hybrid DFT (HSE06) run on Ag1 Cs1 I2 (I4/mcm, #140) finished: calculated minimum vertical gap between the valence and conduction bands = 3.76 eV, calculated band gap in the presence of spin-orbit coupling = 3.44 eV, calculated lowest direct energy gap with spin–orbit effects = 3.44 eV
hybrid DFT (HSE06) run on MnFeBr4 (C2/m) finished: calculated minimum vertical gap between the valence and conduction bands = 3.31 eV
hybrid DFT (HSE06) run on Cl4 Cu1 Ga1 (P4̄2c, #112) finished: calculated minimum vertical gap between the valence and conduction bands = 3.86 eV, calculated band gap in the presence of spin-orbit coupling = 3.77 eV
hybrid DFT (HSE06) run on Pt2SnO6 (C2/m) finished: calculated minimum vertical gap between the valence and conduction bands = 3.51 eV, calculated band gap in the presence of spin-orbit coupling = 3.29 eV, calculated lowest direct energy gap with spin–orbit effects = 3.52 eV
r²SCAN+U+rVV10 run on I6 Mn1 Sn2 (P3̄1m, #162) finished: calculated minimum vertical gap between the valence and conduction bands = 2.30 eV, calculated band gap in the presence of spin-orbit coupling = 2.19 eV
DFT (r2SCAN) run on F6 K1 Pu1 (P3̄1c, #163) finished: calculated minimum vertical gap between the valence and conduction bands = 1.66 eV, calculated band gap in the presence of spin-orbit coupling = 1.59 eV
hybrid DFT (HSE06) run on Dy3CuGeSe7 (P63) (remark: 4f levels left out) finished: calculated minimum vertical gap between the valence and conduction bands = 2.04 eV
HSEsol run on Ag8 Al1 Bi7 Cl40 K8 (P1̄, #2) finished: calculated minimum vertical gap between the valence and conduction bands = 3.65 eV, calculated band gap in the presence of spin-orbit coupling = 2.84 eV, theoretical density = 3.56 g/cc, formation energy with respect to competing phases = 22 meV/atom
hybrid DFT (HSE06) run on S2 Sb1 (C2/m, #12) finished: calculated minimum vertical gap between the valence and conduction bands = 2.09 eV
DFT (r2SCAN) run on calcium selenite (Pnma, #62) finished: calculated minimum vertical gap between the valence and conduction bands = 4.86 eV
hybrid DFT (HSE06) run on C₂H₄ONF (P1̄, #2) finished: calculated minimum vertical gap between the valence and conduction bands = 6.52 eV, calculated band gap in the presence of spin-orbit coupling = 6.43 eV
hybrid DFT (HSE06) run on Hf1 O8 P2 Sn1 (C2/m, #12) finished: calculated minimum vertical gap between the valence and conduction bands = 5.17 eV, calculated band gap in the presence of spin-orbit coupling = 5.06 eV, calculated lowest direct energy gap with spin–orbit effects = 5.10 eV
r²SCAN+rVV10 run on S5 Sn1 V1 Y1 (Pbam, #55) finished: calculated minimum vertical gap between the valence and conduction bands = 0.30 eV
hybrid DFT (HSE06) run on Be2CON2 (Pmn21) finished: calculated minimum vertical gap between the valence and conduction bands = 3.46 eV
hybrid DFT (HSE06) run on La2 S6 Ti1 V1 (P2₁/c, #14) finished: calculated minimum vertical gap between the valence and conduction bands = 1.34 eV
hybrid DFT (HSE06) run on Ba5 O21 Yb8 Zn4 (I4/m, #87) finished: calculated minimum vertical gap between the valence and conduction bands = 4.25 eV